{"formula": "Rb₂MnCl₄", "sg": "Pbam, orthorhombic", "xc": "DFT (r2SCAN)", "magnetic moment [μB per atom]": 0.0}
{"formula": "CaZrSb₂", "sg": "R3̄m, rhombohedral", "xc": "MACE-MPA-0 (machine-learned potential)", "volume [Å³ per atom]": 28}
{"formula": "LiCoVF₆", "sg": "P4₂nm, tetragonal", "xc": "r2SCAN+U", "magnetic moment [μB per atom]": 0.0}
{"formula": "As-doped ZnTe (10^16.15 cm⁻³) grown at 550 °C with an anion share of 0.5", "xc": "HSE (33% exact exchange) defect energies in mass action", "log10 of the holes per cm³": 16.14}
{"formula": "Cs₂ThO₃", "sg": "P6₃/mcm, hexagonal", "xc": "hybrid DFT (HSE06)", "computed least direct gap [eV]": 4.01}
{"formula": "Y₃Mn₅Fe", "sg": "Imma, orthorhombic", "xc": "DFT (r2SCAN)", "formation energy [eV per atom]": 0.0}
{"formula": "(010)-oriented In₃GaN₄ surface", "sg": "Cm, monoclinic", "case": "8.7-Å-thick slab", "xc": "hybrid DFT (HSE06)", "computed band gap [eV]": 1.4}
{"formula": "Na₂BaSb₄O₈", "sg": "P4̄, tetragonal", "xc": "DFT (r2SCAN)", "density [g/cm³]": 3.79, "cohesive energy [eV/atom]": 4.18}
{"formula": "Li3Sb", "sg": "Fm-3m", "case": "+3.6% shear strain between [001] and [110]", "xc": "DFT (PBEsol)", "remark": "without LO-TO splitting", "highest zone-center phonon [cm⁻¹]": 368}
{"formula": "rucklidgeite (PbBi₂Te₄)", "sg": "R3̄m, rhombohedral", "case": "nanosheet, 2 layers thick", "xc": "r2SCAN+rVV10", "cleavage energy [J/m²]": 0.3}
{"formula": "AuAlS₂", "sg": "R3̄m, rhombohedral", "xc": "r2SCAN+rVV10", "density [g/cm³]": 6.25, "cohesive energy [eV/atom]": 4.28}
{"formula": "LuZnSn₂", "sg": "P4/nmm, tetragonal", "xc": "DFT (r2SCAN)", "density [g/cm³]": 8.92, "energy above competing phases [meV/atom]": 33, "cohesive energy [eV/atom]": 3.46, "states at Fermi level [per eV per atom]": 0.40}
{"formula": "CsTiO(PO4)", "sg": "P-3", "xc": "DFT (r2SCAN)", "magnetic moment [μB per atom]": 0.0}
{"formula": "brucite MgH2O2", "sg": "P-3m1", "case": "+3% biaxial strain in the (0001) plane, other dimensions held", "xc": "DFT (LDA)", "energy relative to the unstrained cell [meV/atom]": 8.883, "mean in-plane stress, positive in tension [GPa]": 6.351}
{"formula": "TeO₂", "sg": "Pna2₁, orthorhombic", "xc": "r2SCAN+rVV10", "density [g/cm³]": 5.96, "energy above competing phases [meV/atom]": 14, "cohesive energy [eV/atom]": 3.84, "observed": "TeO2 (P41212): cohesive energy = 241.8 kcal/mol; TeO2 (phase not stated): density = 5.91 g/cm³ (one of two forms listed, form not named)"}
{"formula": "CuAl₄", "sg": "I4/mmm, tetragonal", "xc": "DFT (r2SCAN)", "density of states within about 0.2 eV of the Fermi level [states/eV per atom]": 0.317, "Drude plasma energy (mean over directions) [eV]": 9.250, "Drude plasma energy (in the basal plane) [eV]": 9.742, "resistivity times mean free path, ρλ (mean over directions) [10⁻¹⁶ Ω m²]": 7.374, "resistivity times mean free path, ρλ (in the basal plane) [10⁻¹⁶ Ω m²]": 6.831}
{"formula": "(PBrCl₃)(I₃)", "sg": "P2₁/m, monoclinic", "xc": "r2SCAN+D4", "formation energy [eV per atom]": -0.4}
{"formula": "anti-CdI2-type Ti₂O", "sg": "P3̄m1, trigonal", "xc": "DFT (r2SCAN)", "volume [Å³ per atom]": 12}
{"formula": "Li₃Ni₂In₃O₈", "sg": "F222, orthorhombic", "xc": "r2SCAN+U", "magnetic moment [μB per atom]": 0.0}
{"formula": "NaB₂F₇", "sg": "P2₁, monoclinic", "xc": "hybrid DFT (HSE06)", "computed least direct gap [eV]": 10.48}
{"formula": "Hf₃NbC₄", "sg": "Pm3̄m, cubic", "xc": "DFT (LDA)", "density of states within about 0.4 eV of the Fermi level [states/eV per atom]": 0.215, "shear modulus (Hill average) [GPa]": 212.0, "Young's modulus (Hill average) [GPa]": 509.7, "highest zone-centre vibration of the computed cell [cm⁻¹]": 605.0, "Poisson's ratio (Hill average)": 0.202, "longitudinal speed of sound in a polycrystal [km/s]": 6.868}
{"formula": "Ti4V2CN", "sg": "P-3m1", "xc": "DFT (PBEsol)", "lowest optical phonon at the zone centre (negative if imaginary) [cm⁻¹]": -26.97}
{"formula": "wurtzite ZnO", "sg": "P6₃mc, hexagonal", "case": "+2% biaxial strain parallel to (0001), zero out-of-plane strain", "xc": "DFT (PBEsol)", "mean distance to the nearest neighbour [Å]": 1.997, "shortest distance from Zn to its first shell of neighbours [Å]": 1.997, "longest distance from Zn to its first shell of neighbours [Å]": 2.002}
{"formula": "HfScN₂", "sg": "P4/mmm, tetragonal", "xc": "DFT (PBEsol)", "longitudinal speed of sound in a polycrystal [km/s]": 7.401, "transverse speed of sound in a polycrystal [km/s]": 4.517, "elastic Debye temperature [K]": 664.1}